DFT results

[DFT-PBEsol] monoclinic LaN2 (C2/c, no. 15): unit cell volume = 170.1 Å³, number of atoms in the cell = 12
[DFT-r2SCAN] hexagonal Al2C (P6_3/mmc, no. 194): cell volume (6 atoms) = 78.54 Å³
[r2SCAN+D3(BJ)] rhombohedral CaCdC2O6 (R-3, no. 148): unit cell volume (hexagonal axes, 30 atoms) = 352.4 Å³
[PET-MAD-S 1.6 (machine-learned potential)] orthorhombic Hf2W3Ti3Si8 (Pmm2, no. 25) (remark: doubtful: it relaxed to a cell whose proportions differ from the given one's by over 8%): cell volume = 248.4 Å³, number of formula units Z = 1, volume per atom = 15.53 Å³
[DFT-r2SCAN] KIr2Si2 (I4/mmm): volume of the unit cell (10 atoms) = 185.2 Å³
[DFT-r2SCAN] tetragonal Ti5S4 (I4/m, no. 87): conventional cell volume = 296.1 Å³, number of formula units Z = 2
[PET-OMAD-S (machine-learned potential)] orthorhombic LiHSe (Ama2, no. 40) (remark: doubtful: it relaxed to a cell whose proportions differ from the given one's by over 8%): unit cell volume = 209.3 Å³, number of atoms in the cell = 12, volume per atom = 17.44 Å³
[DFT-r2SCAN] hexagonal Nb2V3N5 (P-6m2, no. 187): unit cell volume (Z = 1) = 95.16 Å³, volume per atom = 9.516 Å³
[SevenNet-0 (machine-learned potential)] orthorhombic SrRuO3 (Imma, no. 74): unit cell volume (Z = 4) = 251.4 Å³
[PET-MAD-S 1.6 (machine-learned potential)] cubic PdTe2 (Pa-3, no. 205): volume of the unit cell (Z = 4) = 303.5 Å³
[r2SCAN+U] tetragonal NaNpMo2O8 (I-4, no. 82): unit cell volume (24 atoms) = 322.3 Å³
[DFT-PBE] orthorhombic LiFeCl4 (Pmn2_1, no. 31): unit cell volume = 367.3 Å³, number of atoms in the cell = 12